formula, space group, method, theoretical Eg (direct) [eV]
C₁₀H₁₄B₂Cl₄MnN₂O₄, "P1̄, triclinic", HSE06, 2.62